Simulation summary

compound & symmetry & functional & remark & result \\
\hline
scheelite-type CaMoO4 & I41/a & DFT-HSE06 & - & volume of the conventional unit cell 315.6 Å³; number of atoms in the cell 24 \\
intermetallic Co13Ga3 & Amm2, orthorhombic & DFT-r2SCAN & - & cell volume (Z = 2) 363.2 Å³ \\
bismoclite (BiOCl) & P4/nmm & vdW-DF-cx & doubtful: it relaxed to a cell whose proportions differ from the given one's by over 8% & volume of the unit cell 112.3 Å³; number of atoms in the cell 6 \\
intermetallic Ru7Ir & P4/mmm, tetragonal & SevenNet-0 (machine-learned potential) & doubtful: it relaxed to a cell whose proportions differ from the given one's by over 8% & cell volume V 111.1 Å³; number of formula units Z 1 \\
rubidium magnesium chromium chloride Rb2MgCrCl6 & P4/mmm, tetragonal & r2SCAN+U+rVV10 & - & unit cell volume (10 atoms) 245.3 Å³ \\
KRb2ScCl6 & R-3 & DFT-HSE06 & - & unit-cell volume (hexagonal axes, Z = 3) 963.0 Å³ \\
holmium gallium bromide HoGaBr6 & C2/m, monoclinic & r2SCAN+rVV10 & - & unit cell volume 1065 Å³; number of formula units Z 4 \\
stannite-type Cu2HgGeS4 & - & r2SCAN+D3(BJ)-ATM+SOC & - & unit cell volume 313.5 Å³; number of formula units Z 2 \\
Ag2Al2STe3 & C2 & DFT-r2SCAN & - & volume of the conventional unit cell 449.2 Å³; number of atoms in the cell 16; volume per atom 28.08 Å³ \\
BiSbS3 & R3m, rhombohedral & PET-OMat-S+D3(BJ) (machine-learned potential) & - & unit-cell volume (hexagonal axes, 15 atoms) 370.0 Å³ \\
rock-salt GeSe & - & DFT-PBEsol & - & unit cell volume (Z = 4) 172.1 Å³ \\
CsRhPtPb2 & C2/m & DFT-PBE & - & conventional cell volume 614.2 Å³; number of formula units Z 4 \\